With r2SCAN+rVV10, we obtain for P4/mmm TiAl(001) on Fd-3m YRh2(100), fit 2 a work of interfacial separation of 4.55 J m⁻², a minimum atom–atom distance between film and substrate of 2.33 angstrom and a contact potential of 0.154 eV.
Calculations on InAl2N3 (space group P3m1) (-2% uniaxial strain along [0001]) with PBEsol yield an elastic strain energy of 5.268 meV atom⁻¹ and a uniaxial stress (tension positive) of -6.841 GPa.
Calculations on NiP$_2$O$_6$ (space group C2/c) with r2SCAN+U (remark: without LO-TO splitting) yield a highest-frequency Γ mode without LO–TO splitting of 1267 cm⁻¹.
With rMS-RPBEl, we obtain for Ga substituting for Sn in Rh3BSn (space group I4/mcm) (1 in 6) (remark: doubtful: it includes the strain energy of another functional's geometry) a substitution energy of 0.01 eV.
Calculations on La$_3$P$_2$O (space group Pnma) with r2SCAN yield a lanthanum 5d density of states at the Fermi energy per eV per lanthanum atom of 1.22, a lanthanum 4f density of states at the Fermi energy per eV per lanthanum atom of 0.12, a phosphorus 3p density of states at the Fermi energy per eV per phosphorus atom of 0.098 and an oxygen 2p density of states at the Fermi energy per eV per oxygen atom of 0.10.
Calculations on ScMgB$_4$ (space group P6/mmm) with r2SCAN yield a V$_{zz}$(Sc) of 1.46 ×10²¹ V/m², an asymmetry parameter of the electric field gradient at Sc of 0.00, an absolute value of eQV_zz/h at the scandium nucleus of 7.77 MHz, a highest zero-field quadrupole resonance frequency of the Sc nuclei of 1.67 MHz, a V$_{zz}$(Mg) of -0.19 ×10²¹ V/m² and an asymmetry parameter of the electric field gradient at Mg of 0.00.
With r2SCAN, we obtain for NbCuGeSi (space group P4/nmm) an absolute value of eQV_zz/h at the copper nucleus of 7.70 MHz, a highest zero-field quadrupole resonance frequency of the Cu nuclei of 3.85 MHz, a V$_{zz}$(Ge) of -10.2 ×10²¹ V/m², an asymmetry parameter of the electric field gradient at Ge of 0.00, an absolute value of eQV_zz/h at the germanium nucleus of 48.4 MHz and a highest zero-field quadrupole resonance frequency of the Ge nuclei of 8.07 MHz.
Calculations on TlGdTe$_2$ (space group R$\bar{3}$m) with r2SCAN + SOC yield a μ$_{orb}$ of Gd (spins ∥ a) of 0.022 μB.
Calculations on Y$_2$Rh$_3$Pt (space group R$\bar{3}$m) with r2SCAN yield a bare conduction-electron plasma energy E$_p$ of 3.64 eV, a position of the lowest plasmon resonance of 9.85 eV, a LSPR quality factor −ε′/ε″ (λ = 633 nm) of 0.35, a solar absorptance of an opaque sample of 35 %, a visible transmittance T$_{vis}$ at a film thickness of 10 nm of 18 % and a hyperbolic bandwidth of 0.00 eV.
Calculations on kermesite (Sb$_2$OS$_2$) (space group P$\bar{1}$) with r2SCAN+rVV10 yield a specific heat c$_v$ at 298 K of 0.341 J/g·K.
Calculations on C10H8Cu2N8 (space group P21/c) with r2SCAN+rVV10 shifted to the HSE06 gap yield a computed optical absorption onset relative to E$_g$ of 0.15 eV, a direct absorption onset at α = 10 μm⁻¹ of 2.67 eV, an optical absorption coefficient for vertical transitions at a wavelength of 589 nm of 7.2 per μm and a limiting efficiency of a 0.5-micrometre-thick solar cell based on the direct absorption spectrum of 21.6 %.
With HSE06, we obtain for MgHgTe2 (space group Pmn21) (at 3 GPa) an a-axis lattice constant of 4.526 angstrom, a unit cell dimension b of 8.974 angstrom, a c of 6.361 angstrom, a D$_{calc}$ of 6.172 g/cc, a mean NN distance of 2.744 angstrom and a smallest first-neighbour distance of mercury of 2.781 angstrom.
Calculations on NdTm4OsTe4 (space group Cm) (compare: mixture) with LDA (remark: 4f levels left out) yield a LDA equilibrium volume of 26.66 Å³/atom and an energy of formation ΔE$_f$ (DFT-LDA) of -1.070 eV/atom.
With r2SCAN, we obtain for La2SiO3S2 (space group I4/m) a net magnetization of 0.00 μB/atom.
With r2SCAN, we obtain for Ge substituting for P in Zn2MnPN4 (space group Fmm2) (1 in 4) an a-axis lattice constant of 6.347 angstrom, a unit cell dimension b of 6.322 angstrom, a c of 8.643 angstrom, a ⟨d$_{NN}$⟩ (dopant site, 4-fold coordination) of 1.853 angstrom and a relative variation of the volume per atom of 1.487 %.
Calculations on Ba2SrZr2O7 (space group I4/mmm) with r2SCAN yield a V$_{zz}$(Ba) of -7.53 ×10²¹ V/m², an asymmetry parameter of the electric field gradient at Ba of 0.00, an absolute value of eQV_zz/h at the barium nucleus of 43.0 MHz, a highest zero-field quadrupole resonance frequency of the Ba nuclei of 21.5 MHz, a V$_{zz}$(Sr) of 0.60 ×10²¹ V/m² and an asymmetry parameter of the electric field gradient at Sr of 0.00.
Calculations on PtC (space group R$\bar{3}$m) with RPA@r2SCAN yield a ΔE$_f$ of 1.20 eV/atom.
With HSE06, we obtain for V$_{Sn}$–H$_{i}$ in rutile SnO$_2$ (remark: v_Sn–H_i(+1) can rearrange into a lower defect; the host may rearrange around v_Sn–H_i(+1); v_Sn–H_i can rearrange into a lower defect; shallow levels aren't counted) a maximum stable defect charge q of 1 e.
Calculations on Ga$_4$B$_6$O$_{15}$ (space group R3) with r2SCAN yield a Ga-projected ⟨ω$_{ph}$⟩ of 243 cm⁻¹, a B-projected ⟨ω$_{ph}$⟩ of 898 cm⁻¹ and an O-projected ⟨ω$_{ph}$⟩ of 553 cm⁻¹.
With r2SCAN, we obtain for Pt$_3$Sn$_4$Se$_4$ (space group P1) a G of 36 GPa and a Young's modulus of elasticity of 91 GPa.
With PBEsol, we obtain for LaZr$_2$Ir$_2$ (space group I4/mmm) (P = 1 GPa) an electronic DOS in a window of about ±0.2 eV centered on the Fermi energy of 0.718 states/eV per atom.
With r2SCAN, we obtain for ordered Mg$_3$Ga$_{0.5}$Al$_{0.5}$ (space group Amm2) a ΔE$_f$ of 0.00 eV/atom.
Calculations on Rh$_3$ZnIn$_2$ (space group P4/mmm) with r2SCAN yield a C$_{abs}$/V of a small sphere in water (400–700 nm) of 18 μm²/μm³ and a C$_{abs}$/V of a small sphere in water (700–1350 nm) of 6.0 μm²/μm³.
With r2SCAN, we obtain for Ca$_4$InGe (space group C2/c) a V$_{zz}$(In) of -9.47 ×10²¹ V/m², an asymmetry parameter of the electric field gradient at In of 0.99, an absolute value of eQV_zz/h at the indium nucleus of 177 MHz, a highest zero-field quadrupole resonance frequency of the In nuclei of 27.0 MHz, a V$_{zz}$(Ge) of 16.6 ×10²¹ V/m² and an asymmetry parameter of the electric field gradient at Ge of 0.13.
With r2SCAN with HSE06 band edges, we obtain for N$_{O}$ in beta-Sb$_2$O$_3$ (on the 8e position, fractional coordinates 0.15, 0.06, 0.86) a (1+/0) level relative to the valence band maximum of 0.58 eV, a (1+/0) level's depth below the conduction band minimum of 2.62 eV, a (0/1-) level relative to the valence band maximum of 0.70 eV and a (0/1-) level's depth below the conduction band minimum of 2.49 eV.
With r2SCAN, we obtain for Ti$_7$Ta$_5$Pd$_{16}$ (space group P4mm) a D$_{calc}$ of 11.10 g/cc, a formation energy with respect to competing phases of 17 meV atom⁻¹, a cohesive energy E$_c$ of 5.46 eV/atom and a total density of states (TDOS) at E$_F$ of 0.62 per eV per atom.
Calculations on Hf7TeO16 (space group P1) (temperature: 300) with Boltzmann equation in PET-MAD, on a structure that the potential relaxed and DFT didn't yield an orientationally averaged κ$_{ph}$ at T = 300 K from the BTE with MLIP force constants of 7.20 W/m·K, a lattice thermal conductivity along the most conductive direction at 300 K from the Boltzmann transport equation with a machine-learned potential of 8.52 W/m·K, a MLIP-BTE phonon thermal conductivity at 300 K, minimised over all directions of 5.23 W/m·K, a ratio of κ$_L$ along the most conductive direction to that along the least conductive at 300 K (Boltzmann transport, ML interatomic potential) of 1.63, a direction-averaged LTC in the isotopically pure limit at 300 K (MLP-based phonon BTE) of 7.22 W/m·K and a phonon ⟨Γ/ω⟩ at 300 K (MLIP, BTE) of 1.65 %.
With PBEsol, we obtain for ordered BaTe$_{0.75}$Se$_{0.25}$ (space group Pm$\bar{3}$m) a softest optical mode frequency at q = 0 (negative if unstable) of 41.40 cm⁻¹, an orientationally averaged electronic relative permittivity ε$_r$,∞ of 6.086, an orientationally averaged refractive index in the long-wavelength limit of 2.467 and a birefringence Δn (n$_e$ − n$_o$) of 0.000.
With r2SCAN, we obtain for ScZrCu$_2$Sn$_2$ (space group P3m1) a reflectivity at 450 nm of 47 %, a reflectivity at 550 nm of 50 %, a reflectivity at 633 nm of 52 % and a reflectivity at 650 nm of 53 %.
Calculations on ScRh$_2$Sn$_2$ (space group Pmmn) with r2SCAN yield a single-crystal elastic constant C44 of 50.6 GPa, a single-crystal elastic constant C55 of 64.0 GPa and a single-crystal elastic constant C66 of 65.0 GPa.
Calculations on Si on Ga's site in Ag2Ga2SeS3 (space group C2) with DD-RSH-CAM yield a (1+/0) level relative to the valence band maximum of 2.52 eV and a (1+/0) level's depth below the conduction band minimum of 0.03 eV.
With PBEsol, we obtain for Cd$_2$MgS$_3$ (space group Imm2) a D$_{calc}$ of 3.983 g/cc, a mean NN distance of 2.470 angstrom, an a-axis lattice constant of 4.089 angstrom, a unit cell dimension b of 12.24 angstrom, a c of 5.754 angstrom and a ⟨d⟩ from the Mg site to its 4 NNs of 2.445 angstrom.